Computed values

When conduction electrons in Sr₃CaF₈ [I4/mmm] is calculated with HSE06+SOC, the (S²σ/τ)_max at T = 300 K is 3.1 ×10¹⁰ W/(m K² s), the (S²σ/τ)_max at T = 600 K is 8.5 ×10¹⁰ W/(m K² s) and the (S²σ/τ)_max at T = 900 K is 15 ×10¹⁰ W/(m K² s).
We ran r2SCAN with HSE06 band edges on O on As's site in ZnGa4As4S [R3m] (site 3a at 0 0 0.95, in the growth that favours it most) and found that its formation energy ΔEf with the Fermi level at the center of the bandgap is 2.01 eV.
We ran r2SCAN on HfMoSn₄ [I4/mcm] and found that its imaginary part of the interband dielectric function at 0.5 eV is 28, its imaginary part of the interband dielectric function at 0.75 eV is 24, its imaginary part of the interband dielectric function at 1 eV is 29, its imaginary part of the interband dielectric function at 1.25 eV is 45, its imaginary part of the interband dielectric function at 1.5 eV is 39 and its imaginary part of the interband dielectric function at 2 eV is 25.
When SrYCuTe₂Se [Cmcm] is calculated with r2SCAN+SOC (remark: The undoped crystal's own electrons and holes change the coefficient by 10 μV/K or more up to 10¹⁸ per cm³ at 900 K, and the second set's often at heavier doping and lower temperature too. Those values hang on the gap, and on giving electrons and holes the same relaxation time. r2SCAN usually makes a gap too narrow. HSE06 gives these bands a gap of 1.10 eV), the intrinsic electrical conductivity in the a direction divided by the relaxation time at 600 K is 0.0033 ×10¹⁸ per Ω m s, the intrinsic electrical conductivity in the a direction divided by the relaxation time at 900 K is 0.073 ×10¹⁸ per Ω m s, the ratio of b-axis electrical conductivity to relaxation time at 600 K without doping is 0.0018 ×10¹⁸ per Ω m s, the ratio of b-axis electrical conductivity to relaxation time at 900 K without doping is 0.040 ×10¹⁸ per Ω m s, the intrinsic c-axis conductivity per unit relaxation time (σc/τ) at T = 600 K is 0.0012 ×10¹⁸ per Ω m s and the intrinsic c-axis conductivity per unit relaxation time (σc/τ) at T = 900 K is 0.026 ×10¹⁸ per Ω m s.
When Ti₃NbGa₂ [P4/mmm] is calculated with r2SCAN, the mean atoms-in-molecules (AIM) basin volume for Ti is 12.1 Å^3, the mean atoms-in-molecules (AIM) basin volume for Nb is 20.9 Å^3 and the mean atoms-in-molecules (AIM) basin volume for Ga is 20.3 Å^3.
When the (150) surface of PtGa3 [Cmcm] is calculated with r2SCAN, the surface energy σ is 0.79 J/m².
When N replacing S in ZnGaAsS [R3m] is calculated with HSE06, the ε(0/-1) − Ev is 0.04 eV and the Ec − ε(0/-1) is 1.87 eV.
We ran r2SCAN on Ca(N₃)₂ [Fddd] and found that its Δa/a (%) per 1% ΔV/V is 0.20, its Δb/b (%) per 1% ΔV/V is 0.19 and its percent change in lattice parameter c per 1% change in volume is 0.60.
When Ag₆AuSn [Pmm2] is calculated with r2SCAN, the C11 is 155 GPa, the C12 is 72.1 GPa, the C13 is 74.2 GPa, the C22 is 141 GPa, the C23 is 90.9 GPa and the C33 is 140 GPa.
We ran r2SCAN with HSE06 band edges on scheelite-type CaZnF₄ (remark: only lower bounds) and found that its EC − EF at the n-type dopability limit is 1.63 eV.
When Sn5TeSe5 [C2/m] is calculated with r2SCAN+rVV10, the bandgap calculated with spin–orbit coupling (SOC) is 0.00 eV.
When LaAg₂In₂ [I4/mmm] is calculated with r2SCAN, the In 5s electron count per atom (filled states) is 1.2, the barycentre of the filled part of the In 5s band referenced to the Fermi energy is -5.59 eV, the In 5p electron count per atom (filled states) is 2.3 and the barycentre of the filled part of the In 5p band referenced to the Fermi energy is -2.66 eV.
When AgGa₃As₂Te₂ [P-4m2] is calculated with HSE06, the computed direct band gap is 0.727 eV.
When PbMgO₃ [R3c] is calculated with r2SCAN (remark: without LO-TO splitting), the highest Γ-point phonon frequency is 585 cm-1.
We ran r2SCAN on Li₄(O₂)₉ [P2₁/c] and found that its hull distance is 93 meV atom⁻¹, its cohesive energy Ec is 3.09 eV per atom and its calculated density is 1.68 g/cm^3.
We ran r2SCAN on U₂Ga₃Al [P6₃/mmc] and found that its magnitude of CQ(Al) is 3.90 MHz and its highest NQR transition frequency for Al is 1.17 MHz.
We ran r2SCAN+rVV10 on Ra₂BiI [R-3m] and found that its hull distance is 0.0 meV atom⁻¹, its cohesive energy Ec is 3.31 eV per atom, its calculated density is 6.51 g/cm^3 and its formation energy with SOC is -1.462 eV per atom.
When Cd₅MgS₄TeSe [Pm] is calculated with TASK, the hole conductivity effective mass (directional harmonic mean) is 0.538 m_0.
We ran r2SCAN on CaPuGe₂O₇ [C2] and found that its electron effective mass in a direction tilted 23 degrees from the c axis is 31 m_0 and its electron effective mass along [010] is 47 m_0.
When the hexagonal ruthenium(10-10)/orthorhombic Cs₂P₃(111) interface is calculated with r2SCAN+rVV10 with HSE06 band edges (remark: this method failed a lab check: a barrier's change between two metals on one substrate), the n-type barrier height is 0.53 eV and the p-type barrier height is 0.86 eV.
We ran r2SCAN+rVV10 on a hexagonal Ti₂GaN(0001)/monoclinic lanthanum niobate (010) junction (remark: this method failed a lab check: work of separation) and found that its ideal work of separation is 2.26 J/m².
We ran rVV10 on Sc replacing Nb (next to 4 Nb and 4 Ti) in TiNb₃ [P4/mmm] (16.7% Sc-doped) and found that its density of states within about 0.4 eV of the Fermi energy is 1.543 states/eV per atom.
When C₄H₅IN₄O₂ [P-1] is calculated with r2SCAN+rVV10 shifted to the HSE06 gap, the long-wavelength refractive index is 1.84, the ε_inf is 3.38, the n(589 nm) is 1.90, the static electronic birefringence is 0.470, the birefringence at 589 nm is 0.537 and the Abbe no. is 16.
We ran r2SCAN+D3(BJ) on Bi replacing Si in InSiTe₃ [P-31m] (25% Bi-doped) (remark: doubtful) and found that its total magnetization of the cell is 1 Bohr magnetons and its maximum local spin moment is 0.248 Bohr magnetons.